DFT results

## CuCd(SeO3)2 (P21/c)
optB88-vdW results
remark: in its own antiferromagnetic order
total spin moment per formula unit: 0.00 μB

## MnZn<sub>2</sub>Te<sub>3</sub> (Imm2, no. 44)
DFT-LDA results
remark: not the ground state
total spin moment per formula unit: 5.00 μB

## LuMn<sub>3</sub>Ni<sub>4</sub>O<sub>12</sub> (Im-3, no. 204)
PBE+U results
remark: another spin order may be lower
total spin moment per formula unit: 16.0 μB

## Tb<sub>6</sub>CoTe<sub>2</sub> (Pmc2<sub>1</sub>, no. 26)
r2SCAN+rVV10 results
remark: 4f moments left out
total spin moment per formula unit: 0.00 μB

## YCo<sub>3</sub>B<sub>2</sub> (P6/mmm, no. 191)
r2SCAN+rVV10 results
remark: in its own antiferromagnetic order
total spin moment per formula unit: 0.00 μB

## LuAl<sub>2</sub>F<sub>9</sub> (P-3m1, no. 164)
r²SCAN results
total spin moment per formula unit: 0.00 μB

## ScGd (Pm-3m)
GGA-PBEsol results
remark: not the ground state
total spin moment per formula unit: 7.15 μB

## CoCrFeO<sub>4</sub> (Imma, no. 74)
PBE+U results
remark: not the ground state
total spin moment per formula unit: 11.00 μB

## Mg3CdS4 (Pmmm)
r2SCAN+rVV10 results
total spin moment per formula unit: 0.00 μB

## KCuFe<sub>2</sub>O<sub>4</sub> (P-6m2, no. 187)
r2SCAN+U results
total spin moment per formula unit: 0.00 μB

## Mg<sub>5</sub>Ga<sub>6</sub>O<sub>14</sub> (P-1, no. 2)
r²SCAN results
total spin moment per formula unit: 0.00 μB

## Zn2FeCr3O8 (R-3m)
r²SCAN results
total spin moment per formula unit: 0.00 μB